Calculated properties

crystal & space group & system & functional & remark & result \\
\hline
monoclinic Rb3Nd2YO6 & C2/m & - & r2SCAN & 4f levels left out & hull distance 5 meV/atom; density 5.53 g/cm³ \\
tetragonal ScIr2Ga2 & I4/mmm & at the lattice parameters of LaIr2Ga2 & MACE-MPA-0 (machine-learned potential) & - & lowest ω_opt(Γ) (< 0 if imaginary) -81.55 cm^-1 \\
RbEuSb & P4/nmm & 151Eu Mössbauer spectrum & r2SCAN+rVV10 & - & Eu isomer shift relative to EuF3 -9.3 mm/s; Mössbauer quadrupole coupling of europium 5.65 mm/s; electric field gradient (EFG) Vzz at europium nuclei 4.50 ×10²¹ V/m²; (Vxx − Vyy)/Vzz at the Eu site 0.00 \\
tetragonal LaPd4Sb2 & P42/mnm & - & r2SCAN & - & volume-normalized absorption cross section of a small nanosphere in water (400–700 nm) 20 μm²/μm³; volume-normalized absorption cross section of a small nanosphere in water (700–1350 nm) 5.8 μm²/μm³ \\
monoclinic K2SrPaS4 & P2/m & - & r2SCAN+rVV10 & - & hull distance 9 meV/atom; cohesive energy 4.84 eV per atom; density 3.91 g/cm³; energy of formation including the spin-orbit interaction -1.964 eV per atom \\
Sr2SCl2 & P-3m1 & - & optB88-vdW & doubtful: it relaxed to a cell whose proportions differ from the given one's by over 8% & lowest ω_opt(Γ) (< 0 if imaginary) 84.58 cm^-1 \\
tetragonal MgInSn6 & P4/mmm & - & r2SCAN & - & n(In 5s) per atom summed over filled states 1.5; occupied In 5s band center relative to the Fermi level -4.36 eV; n(In 5p) per atom summed over filled states 1.6; occupied In 5p band center relative to the Fermi level -4.23 eV; n(Sn 5s) per atom summed over filled states 1.7; occupied Sn 5s band center relative to the Fermi level -6.61 eV \\
tetragonal Nb5S4 & I4/m & - & r2SCAN & - & modulus of elasticity in shear 65.6 GPa; E 171 GPa; negative ratio of transverse to axial strain 0.30; density 6.33 g/cm³; modulus of hydrostatic compression 143 GPa; AU 1.7 \\
sulvanite-type Cu3TaTe4 & - & V_Ta center & r2SCAN+rVV10 with HSE06 band edges & - & number of unpaired spins in charge state +1 0.00; number of unpaired spins in charge state 0 1; number of unpaired spins in charge state -1 2; number of unpaired spins in charge state -2 3 \\
orthorhombic Y7AsS5 & Cmcm & - & r2SCAN & - & electric field gradient (EFG) Vzz at arsenic nuclei 9.83 ×10²¹ V/m²; (Vxx − Vyy)/Vzz at the As site 0.81; size of the As NMR quadrupolar coupling CQ 74.0 MHz; highest NQR transition frequency for As 40.8 MHz \\
tetragonal Ta2Au9Ni & P4/mmm & - & r2SCAN & - & average volume per atom 17.1 Å³ per atom \\
monoclinic Hg2As3Br & C2/c & hole transport & HSE06 with spin–orbit coupling & - & 300 K Seebeck coefficient when doped to 1e+18 carriers per cubic centimeter 523 uV/K; 300 K Seebeck coefficient when doped to 1e+19 carriers per cubic centimeter 326 uV/K; 300 K Seebeck coefficient when doped to 1e+20 carriers per cubic centimeter 147 uV/K; 300 K Seebeck coefficient when doped to 1e+21 carriers per cubic centimeter 73 uV/K \\
orthorhombic Ti6Fe5Co & Cmmm & - & r2SCAN & - & closest Ti–Fe contact distance 2.55 Å; closest Ti–Co contact distance 2.56 Å \\
Si0.71La0.18B0.11OxNy glass (N/(N+O) = 0.27) & - & - & r2SCAN+rVV10 & a learned potential made the glass & ion-clamped dielectric constant 3.01; relative permittivity εr (static) 8.80 \\
L12 Ni3Si & - & +2% [110] uniaxial strain & LDA & without LO-TO splitting & maximum zone-center phonon frequency (no LO-TO splitting) 346 cm^-1 \\
ZrAuAl2 & P4/mmm & neutral Au vacancy, 32-atom cell, from the pure elements & PBEsol & - & ΔEf 2.58 eV \\